[r²SCAN] intermetallic V3FeRu2 in P4/mmm, tetragonal: energy above hull = 76 meV/atom, cohesive energy = 5.44 eV/atom, states at Fermi level = 1.03 per eV per atom, unenhanced Sommerfeld coefficient = 14.52 mJ/(mol K²), density = 8.74 g/cm³
[r²SCAN] Zn2InTaN4 (zinc indium tantalum nitride) in Pmn2_1, orthorhombic: isochoric heat capacity (50 K) = 31.2 J/(mol K), isochoric heat capacity (100 K) = 72.8 J/(mol K), isochoric heat capacity (200 K) = 122.4 J/(mol K), isochoric heat capacity (298 K) = 152.0 J/(mol K), isochoric heat capacity (600 K) = 184.0 J/(mol K), isochoric heat capacity (1000 K) = 193.6 J/(mol K)
[r²SCAN] intermetallic Y5PdAl4 in P4/mmm, tetragonal: energy above hull = 41 meV/atom, cohesive energy = 4.44 eV/atom, states at Fermi level = 0.34 per eV per atom, unenhanced Sommerfeld coefficient = 8.1 mJ/(mol K²), density = 4.76 g/cm³
[r²SCAN] intermetallic CrPd8 in I4/mmm, tetragonal: energy above hull = 0.0 meV/atom, cohesive energy = 4.11 eV/atom, states at Fermi level = 1.69 per eV per atom, unenhanced Sommerfeld coefficient = 35.82 mJ/(mol K²), density = 11.26 g/cm³
[r²SCAN] intermetallic Sc4InGa3 in Pmm2, orthorhombic: energy above hull = 53 meV/atom, cohesive energy = 3.98 eV/atom, states at Fermi level = 0.73 per eV per atom, unenhanced Sommerfeld coefficient = 13.76 mJ/(mol K²), density = 4.98 g/cm³
[r²SCAN] amorphous Ni82P18 (remark: a learned potential made the glass): vibrational entropy at 300 K = 3.49 k_B per atom, zero-point energy = 39.7 meV/atom
[r²SCAN] aluminium tantalate (AlTaO4) in Pnc2, orthorhombic: vibrational entropy (50 K) = 4.2 J/(mol K), vibrational entropy (100 K) = 18.0 J/(mol K), vibrational entropy (200 K) = 55.2 J/(mol K), vibrational entropy (298 K) = 91.8 J/(mol K), vibrational entropy (600 K) = 177.0 J/(mol K), vibrational entropy (1000 K) = 248.4 J/(mol K)
[r²SCAN, harmonic, at constant volume] Ca2InN (calcium indium nitride) in Cmcm, orthorhombic, element: In: harmonic heat capacity at 298 K by r2SCAN = 89.6 J/(mol K)
[r²SCAN] intermetallic SrMgPt in Pnma, orthorhombic: vibrational entropy (50 K) = 18.9 J/(mol K), vibrational entropy (100 K) = 49.5 J/(mol K), vibrational entropy (200 K) = 92.7 J/(mol K), vibrational entropy (298 K) = 120.9 J/(mol K), vibrational entropy (600 K) = 171.9 J/(mol K), vibrational entropy (1000 K) = 210.0 J/(mol K)
[r²SCAN] intermetallic Mn2MoGa in P4/mmm, tetragonal: energy above hull = 119 meV/atom, cohesive energy = 3.79 eV/atom, states at Fermi level = 0.60 per eV per atom, unenhanced Sommerfeld coefficient = 5.68 mJ/(mol K²), density = 7.87 g/cm³
[PBEsol+DMFT] Zr3TiN2 (zirconium titanium nitride) in Amm2, orthorhombic: electronic heat capacity coefficient γ = 8.202 mJ/(mol K²)
[r²SCAN+U] AsCoIrO6 in P-31c, trigonal: energy above hull = 61 meV/atom, states at Fermi level = 0.13 per eV per atom, unenhanced Sommerfeld coefficient = 2.88 mJ/(mol K²), density = 7.49 g/cm³, formation energy with spin-orbit coupling = -1.196 eV/atom
[r²SCAN] palladium monosilicide (PdSi) in P4/nmm, tetragonal: entropy at 298.15 K = 59.46 J/(mol K)
[r²SCAN+rVV10] intermetallic Sr4Rh2CuZn in P-6m2, hexagonal: energy above hull = 3 meV/atom, cohesive energy = 3.41 eV/atom, states at Fermi level = 0.68 per eV per atom, unenhanced Sommerfeld coefficient = 12.88 mJ/(mol K²), density = 4.54 g/cm³
[PBEsol+DMFT] intermetallic PtPd in I4_1/amd, tetragonal: electronic heat capacity coefficient γ = 10.678 mJ/(mol K²)
[r²SCAN] Ca4Pd5P5 (calcium palladium phosphide) in Cmcm, orthorhombic: energy above hull = 1 meV/atom, cohesive energy = 4.34 eV/atom, states at Fermi level = 0.34 per eV per atom, unenhanced Sommerfeld coefficient = 11.3 mJ/(mol K²), density = 5.40 g/cm³